Simulation summary

Crystal	Symmetry	Theory	Result
Pd$_2$ZrSc	Fm-3m, no. 225	DFT (r2SCAN)	unit cell volume 292.5 Å³; number of atoms in the cell 16
c-BAs	-	BLYP	unit cell volume 116.3 Å³; number of formula units Z 4; volume per atom 14.54 Å³
IrTiSrO$_6$	P312, no. 149	DFT (r2SCAN)	unit cell volume 123.8 Å³; number of atoms in the cell 9
Co$_4$WNb	P-6m2, no. 187	DFT-PBEsol	unit cell volume 142.6 Å³; number of formula units Z 2
AgCsS	P6$_3$/mmc, no. 194	DFT-PBEsol	unit cell volume 169.4 Å³; number of atoms in the cell 6
ZnHfSi	Pnma, no. 62	DFT (r2SCAN)	unit cell volume (12 atoms) 190.2 Å³; volume per atom 15.85 Å³
MgO	F-43m, no. 216	DFT (LDA)	unit cell volume (Z = 4) 94.46 Å³; volume per atom 11.81 Å³
FeMnNb$_4$Ta$_4$	Cmmm, no. 65	r²SCAN+rVV10	unit cell volume (20 atoms) 324.6 Å³
BaCaAg2P2	P-3m1	PET-OMAD-S (machine-learned potential)	unit cell volume (6 atoms) 134.7 Å³
Lu2PbI2	R-3m	rVV10	unit cell volume (hexagonal axes) 517.7 Å³; number of atoms in the cell 15
Y2TeI2	R-3m	r²SCAN+rVV10	unit cell volume (hexagonal axes, Z = 3) 510.0 Å³; volume per atom 34.00 Å³
AlMnB	Cmcm, no. 63	DFT (r2SCAN)	unit cell volume (12 atoms) 126.0 Å³
Ga$_3$AlLu$_4$C$_4$	Cm, no. 8	hybrid DFT (HSE06)	unit cell volume 366.9 Å³; number of formula units Z 2
Mo$_2$WVSi$_8$	Cmm2, no. 35	PET-OMat-S (machine-learned potential)	unit cell volume 322.8 Å³; number of atoms in the cell 24
V-Mo-Cr compound V2MoCr	Cmmm	hybrid DFT (HSE06)	unit cell volume 104.2 Å³; number of atoms in the cell 8
Ta$_{12}$TiZr	R-3, no. 148	EAM (force field)	unit cell volume (hexagonal axes) 767.8 Å³; number of formula units Z 3
GaAl3P2Sb2	Amm2	DFT-PBEsol	unit cell volume 390.1 Å³; number of formula units Z 2
TiHf2B6	P6/mmm	WC	unit cell volume 84.52 Å³; number of formula units Z 1
PoSe$_2$	C2/m, no. 12	rVV10	unit cell volume (Z = 2) 178.9 Å³
YCr2Si2	I4/mmm	TM	unit cell volume (10 atoms) 159.4 Å³
Fe2Ni	P-3m1	MACE-MPA-0 (machine-learned potential)	unit cell volume 35.11 Å³; number of formula units Z 1
KNa4BiO5	C2/m	DFT (r2SCAN)	unit cell volume 341.2 Å³; number of atoms in the cell 22
Sn$_2$CuNi$_2$	P3m1, no. 156	DFT (r2SCAN)	unit cell volume 78.63 Å³; number of atoms in the cell 5; volume per atom 15.73 Å³
In$_4$Sr$_2$BaO$_9$	R32, no. 155	DFT (r2SCAN)	unit cell volume (hexagonal axes, 48 atoms) 716.4 Å³